DFT results

| formula | symmetry | case | method | remark | result |
|---|---|---|---|---|---|
| AgGeSiP3 | Cm | Ge vacancy, in the growth that favours it most | r2SCAN with HSE06 band edges | further charges may be stable | formation energy with Fermi level at valence band top (charge 0) 1.08 eV; formation energy with Fermi level at valence band top (charge -1) 1.19 eV; formation energy with Fermi level at valence band top (charge -2) 1.37 eV; formation energy with Fermi level at valence band top (charge -3) 1.85 eV; formation energy with Fermi level at valence band top (charge -4) 2.75 eV |
| CuAuIn2S4 | Fmm2 | S_{i}, under the most favorable growth conditions for the defect | r2SCAN with HSE06 band edges | - | formation energy with Fermi level at valence band top (charge 0) 1.62 eV; formation energy with Fermi level at valence band top (charge -1) 3.54 eV; formation energy with Fermi level at valence band top (charge -2) 5.36 eV |
| ordered AgIn0.5Al0.5O2 | P-3m1 | V_{In}, at the chemical potentials of the host's decomposition phases | r2SCAN with HSE06 band edges | further charges may be stable | formation energy with Fermi level at valence band top (charge +1) 4.24 eV; formation energy with Fermi level at valence band top (charge -1) 5.30 eV; formation energy with Fermi level at valence band top (charge -2) 5.92 eV; formation energy with Fermi level at valence band top (charge -3) 7.15 eV |
| C28H16Cu2FeN12 | P-1 | O_{N}, 2i site at (0.2, 0.79, 0.02), in equilibrium with the host's decomposition products | r2SCAN+rVV10 with HSE06 band edges | - | formation energy with Fermi level at valence band top (charge +1) 0.52 eV; formation energy with Fermi level at valence band top (charge 0) 2.24 eV; formation energy with Fermi level at valence band top (charge -1) 5.68 eV |
| La(CN2)Cl | P21/m | S_{N}, Wyckoff position 2e at (0.12, 0.25, 0.88), chemical potentials fixed by the host's decomposition products | r2SCAN with HSE06 band edges | - | formation energy with Fermi level at valence band top (charge +1) 0.93 eV; formation energy with Fermi level at valence band top (charge 0) 4.06 eV; formation energy with Fermi level at valence band top (charge -1) 6.91 eV |
| MgS2O7 (magnesium disulfate) | P-1 | N_{O}, most favourable growth environment for this defect, position 2i, (x, y, z) = (0.22, 0.52, 0.86) | r2SCAN with HSE06 band edges | - | formation energy with Fermi level at valence band top (charge 0) 3.04 eV; formation energy with Fermi level at valence band top (charge -1) 6.03 eV |
| AgAuIn2O4 | P-6m2 | interstitial H, in equilibrium with the phases into which the crystal would decompose | r2SCAN with HSE06 band edges | - | formation energy with Fermi level at valence band top (charge +1) 1.25 eV; formation energy with Fermi level at valence band top (charge 0) 1.91 eV |
| orthorhombic calcium silicon nitride | - | V_{Si}, growth environment most conducive to this defect, lattice site 8c (0.18, 0.23, 0.44) | r2SCAN with HSE06 band edges | - | formation energy with Fermi level at valence band top (charge -3) 12.06 eV |